DFT results

PBE predicts that Ta5W2B12 (Immm) has a conventional cell volume of 360.2 Å³, a number of atoms in the cell of 38 and a volume per atom of 9.480 Å³.
r2SCAN gives FeLaSi (P4/nmm, No. 129) a conventional cell volume (6 atoms) of 123.8 Å³.
r2SCAN predicts that SnAlAgS4 (P4122, No. 91) has a conventional cell volume (28 atoms) of 578.5 Å³.
r2SCAN predicts that WTi2VC4 (C2/m) has a conventional cell volume of 157.6 Å³ and a number of formula units Z of 2.